Q: What does r2SCAN meta-GGA give for KNaS₂O₇ [P1̄]?
A: The K root mean square displacement (1D RMSD) at 298 K is 0.163 angstrom, the Na root mean square displacement (1D RMSD) at 298 K is 0.162 angstrom, the S root mean square displacement (1D RMSD) at 298 K is 0.121 angstrom and the O root mean square displacement (1D RMSD) at 298 K is 0.153 angstrom.

Q: What does r2SCAN meta-GGA give for Ca2(C2O4)Cl2·2H2O [C2/m]?
A: The Ca root mean square displacement (1D RMSD) at 298 K is 0.096 angstrom, the H root mean square displacement (1D RMSD) at 298 K is 0.175 angstrom, the C root mean square displacement (1D RMSD) at 298 K is 0.090 angstrom, the O root mean square displacement (1D RMSD) at 298 K is 0.109 angstrom and the Cl root mean square displacement (1D RMSD) at 298 K is 0.115 angstrom.